DFT results

When SrSn2Br5Cl (Cm) (on the lattice of SrPb2Br5Cl) is calculated with B1WC, the calculated band gap is 3.52 eV.

When Ba2AgAl4Si3 (P-4m2) is calculated with DFT-r2SCAN, the interband ε2 (3 eV) is 17 and the interband ε2 (5 eV) is 6.3.

We ran r²SCAN+rVV10 shifted to the HSE06 gap on Na$_{2}$TlLaBr$_{6}$ (R3) and found that its refractive index at long wavelengths is 1.81, its electronic permittivity is 3.26, its refractive index at 589 nm is 1.85, its birefringence at long wavelengths is 0.017, its birefringence at 589 nm is 0.018 and its Abbe number is 29.

We ran r²SCAN+rVV10 on amorphous Al47Y26Si14B13 oxynitride with 32% N (remark: a learned potential made the glass) and found that its mean Born charge (Al) is 2.73 e, its mean Born charge (B) is 1.93 e, its mean Born charge (N) is -2.33 e, its mean Born charge (O) is -2.07 e, its mean Born charge (Si) is 3.07 e and its mean Born charge (Y) is 3.64 e.

We ran PET-OMat-S (machine-learned potential) on YAgPb2S4 (P2/m) and found that its lowest optical phonon at the zone centre (negative if imaginary) is 13.68 cm⁻¹.

We ran DFT-r2SCAN on TaMnNi$_{14}$ (P4/mmm) and found that its nearest neighbours (Ni–Ni) is 2.46 Å, its nearest neighbours (Mn–Ni) is 2.51 Å and its nearest neighbours (Ta–Ni) is 2.51 Å.

When Sr$_{2}$MgSe$_{3}$ (P-3m1) is calculated with PET-OMAD-S (machine-learned potential), the volume is 26.3 Å³/atom.

We ran DFT-r2SCAN on Hf$_{3}$Nb$_{2}$B$_{6}$ (Cmmm) and found that its elastic constant (C11) is 529 GPa, its elastic constant (C12) is 102 GPa, its elastic constant (C13) is 131 GPa, its elastic constant (C22) is 453 GPa, its elastic constant (C23) is 132 GPa and its elastic constant (C33) is 448 GPa.

We ran PET-OMat-S (machine-learned potential) on B$_{4}$BiAsSb$_{2}$ (Amm2) (ε$_{biax}$ = +1.6% in the (001) plane) and found that its volume is 18.3 Å³/atom.

When HfPtZn$_{2}$ (Cmcm) is calculated with DFT-r2SCAN, the colour CIELAB (L*) is 80, the colour CIELAB (a*) is 3, the colour CIELAB (b*) is 7 and the colour CIELAB (C*) is 7.

When Hf$_{2}$CrPt$_{9}$ (P4/mmm) is calculated with DFT-r2SCAN, the magnetisation is 0.20 T and the spin polarisation at Fermi level is 42 %.

When Be$_{4}$Te$_{3}$Se (P-4m2) is calculated with DFT-r2SCAN (remark: signs depend on the cell's orientation), the second-harmonic coefficient (d31) is 5.88 pm/V.

When ZnV$_{2}$O$_{6}$ (zinc metavanadate) (P-1) is calculated with DFT-r2SCAN, the elastic constant (C45) is -11.3 GPa, the elastic constant (C46) is 4.2 GPa and the elastic constant (C56) is -3.4 GPa.

We ran DFT-r2SCAN on Ga$_{4}$Al$_{3}$Sb$_{4}$As$_{3}$ (R3m) and found that its formation energy is -0.34 eV/atom.

We ran r²SCAN+rVV10 on C$_{10}$H$_{8}$N$_{2}$O$_{6}$V$_{2}$Zn (P-1) and found that its nearest neighbours (H–C) is 1.08 Å, its nearest neighbours (N–C) is 1.33 Å, its nearest neighbours (V–O) is 1.61 Å and its nearest neighbours (Zn–O) is 1.99 Å.

When L12 MnNi3 (Pm-3m) (at 300 K) is calculated with DFT-r2SCAN (remark: metallic, and in good metals electrons carry most of the heat; the lattice part leaves out scattering by electrons, so may be too high), the electronic thermal conductivity by Wiedemann Franz at 300 K (PBEsol) is 130 W/(m K), the lattice thermal conductivity is 32 W/(m K), the isotopically pure lattice thermal conductivity is 38 W/(m K), the lattice thermal conductivity in 100 nm grains is 25 W/(m K), the lattice thermal diffusivity is 9.6 mm²/s, the isochoric heat capacity is 3.39 MJ/(m³ K) and the heat capacity weighted anharmonic linewidth percent of frequency is 0.49.

When CrP$_{3}$O$_{9}$ (chromium metaphosphate) (P-6c2) is calculated with r²SCAN+U, the bulk over shear modulus is 2.73, the longitudinal sound speed is 5.76 km/s, the transverse sound speed is 2.86 km/s, the mean sound speed is 3.21 km/s, the Debye temperature is 400 K and the minimum lattice thermal conductivity is 1.1 W/(m K).

We ran r²SCAN shifted to the HSE06 gap on Gd2MoO6 (I41/acd) and found that its refractive index at long wavelengths is 2.15, its electronic permittivity is 4.61, its refractive index at 589 nm is 2.21, its birefringence at long wavelengths is 0.078, its birefringence at 589 nm is 0.088 and its Abbe number is 26.

We ran DFT-HSE06 on KNaRhF6 (P312) and found that its calculated least direct gap is 2.42 eV.

We ran DFT-HSE06 on C on N's site in beta-Si3N4 (P63/m) and found that its net spin moment (charge +1) is 0 μB, its net spin moment (charge 0) is 1 μB and its net spin moment (charge -1) is 0 μB.

We ran r²SCAN+U on CsNp(AsO$_{4}$)$_{2}$ (P-3) and found that its net magnetic moment is 0.17 μB/atom.

When ZnAl$_{2}$SeS$_{3}$ (P1) is calculated with DFT-r2SCAN, the isochoric specific heat at 298 K is 0.514 J/(g K).

In experiments on ZnO (P63mc), the thermal conductivity is 54 W/(m K) (single crystal, along c, 300 K). When ZnO (zinc oxide) (F-43m) (temperature: 300) is calculated with DFT-r2SCAN, the lattice thermal conductivity along c at 300 K by the Boltzmann equation in r2SCAN is 53.15 W/(m K) and the rise in the lattice thermal conductivity in r2SCAN at 300 K with one isotope of each element is 12.4 %.

We ran r²SCAN+rVV10 on C$_{13}$H$_{10}$ClNO (P2$_{1}$) and found that its energy above hull is 238 meV/atom, its cohesive energy is 5.20 eV/atom and its density is 1.42 g/cm³.